Calculated properties

Formula; Space group; Functional; Result
Fe2NiSn3; Cmmm, no. 65; BEEF-vdW; "unit cell volume 216.7 Å³; number of formula units Z 2"
Mn5Co3; Cmmm; r²SCAN; unit cell volume (Z = 2) 196.0 Å³
Mg6SbPN2; P4/mmm, no. 123; HSE; "unit cell volume (Z = 1) 153.1 Å³; volume per atom 15.31 Å³"
InNbO4; Cmmm; r²SCAN; unit cell volume (12 atoms) 148.6 Å³